Simulation summary

* MgRhGe (Pnma): r2SCAN meta-GGA CIELAB lightness L* 77, redness (a*) 4, b* value 5, metric chroma C*_ab 6
* amorphous Al22B18O60: r2SCAN+rVV10 (remark: a learned potential made the glass) specific heat capacity in the harmonic approximation at 100 K 0.259 kJ/(kg K), specific heat capacity in the harmonic approximation at 150 K 0.431 kJ/(kg K), specific heat capacity in the harmonic approximation at 200 K 0.585 kJ/(kg K), specific heat capacity in the harmonic approximation at 250 K 0.716 kJ/(kg K), specific heat capacity in the harmonic approximation at room temperature 0.825 kJ/(kg K), specific heat capacity in the harmonic approximation at 400 K 0.989 kJ/(kg K)
* amorphous SbTeS (atomic ratio Sb:Te:S = 7:79:14): r2SCAN+rVV10 (remark: a learned potential made the glass) mass density (ρ) 5.46 g cm⁻³
* monoclinic hafnium oxide, N_i–Nb_Hf: r2SCAN meta-GGA (remark: Nb_Hf–N_i(-2) can rearrange into a lower defect; Nb_Hf–N_i can rearrange into a lower defect) metastable (−2/−1) double acceptor level above the valence band 1.96 eV
* Fe4Co8AlSi3 (R-3m, #166): r2SCAN meta-GGA Drude plasma frequency 5.56 eV, square root of the mean-square Fermi velocity 9.35 ×10⁵ m/s, λ × ρ_0 15.1 ×10⁻¹⁶ Ω m², smallest principal plasma frequency 5.01 eV, maximum plasma energy ħω_p 5.82 eV, ρ_0λ along the best axis 13.7 ×10⁻¹⁶ Ω m²
* ZrTaS4 (P2/m, #10): r2SCAN+rVV10 average Bader volume per Zr atom 12.2 Å³, average Bader volume per Ta atom 12.3 Å³, average Bader volume per S atom 25.3 Å³
* Hf4GaC2Bi (P-6m2, #187): r2SCAN meta-GGA interband ε_2 at 3 eV 11, interband ε_2 at 5 eV 11
* Sr5As3Cl (P6_3/mcm, #193): strained cells' levels (r2SCAN, without spin-orbit coupling) hole deformation potential 1.7 eV